Calculated properties

compound  space group  method  result
Au3SbSeTe3  R3m, No. 160  DFT (PBEsol)  unit cell volume (hexagonal axes) 605.4 Å³; number of formula units Z 3; volume per atom 25.23 Å³
(NO2)8PaSb7F48  Immm, No. 71  optB86b-vdW  unit cell volume (Z = 2) 2235 Å³; volume per atom 13.97 Å³
Y2Sn3  Cmcm, No. 63  HISS  unit cell volume 562.2 Å³; number of formula units Z 4
silicon pyrophosphate (SiP2O7)  Pa-3, No. 205  DFT-LDA  unit cell volume 443.2 Å³; number of atoms in the cell 40; volume per atom 11.08 Å³
LaHfSbO6  P-31c, No. 163  r2SCAN meta-GGA  unit cell volume 259.6 Å³; number of formula units Z 2
CaPbSn2O6  P4/mmm  r2SCAN meta-GGA  unit cell volume 133.0 Å³; number of formula units Z 1
Zr5RuSb3  P63/mcm, No. 193  r2SCAN meta-GGA  unit cell volume 383.8 Å³; number of atoms in the cell 18; volume per atom 21.32 Å³
Rh5In6  Immm, No. 71  r2SCAN meta-GGA  unit cell volume 387.5 Å³; number of atoms in the cell 22
CoRu3Ni4Si4  Pm  DFT (PBEsol)  unit cell volume 138.0 Å³; number of formula units Z 1
CdMg3STe3  Pmm2, No. 25  DFT (PBE)  unit cell volume 252.5 Å³; number of atoms in the cell 8; volume per atom 31.56 Å³
sodium bismuth sulfide (NaBiS2)  I41/amd, No. 141  r2SCAN+rVV10  unit cell volume (Z = 4) 367.2 Å³; volume per atom 22.95 Å³
AuIn  P4/nmm  DFT (PBEsol)  unit cell volume 82.55 Å³; number of formula units Z 2